Simulation summary

indium monoselenide (R-3m) | r2SCAN+rVV10 | electron density-of-states effective mass 0.12 m₀ | electron effective mass in the lightest direction 0.09 m₀ | heaviest principal electron mass 0.15 m₀ | vertical energy gap from the conduction band edge to the next band up 1.78 eV | hole DOS mass 0.71 m₀ | lowest hole effective mass in any crystal direction 0.11 m₀ [experimental value: InSe (phase not stated): electron mass 0.143 m_e; InSe (γ, R3m): hole mass 0.17 m_e (along c, photoluminescence)]
Ba3P4 (Fdd2) | r2SCAN+rVV10 | electron density-of-states effective mass 0.87 m₀ | electron effective mass in the lightest direction 0.59 m₀ | heaviest principal electron mass 1.17 m₀ | vertical energy gap from the conduction band edge to the next band up 0.26 eV | hole DOS mass 0.91 m₀ | lowest hole effective mass in any crystal direction 0.86 m₀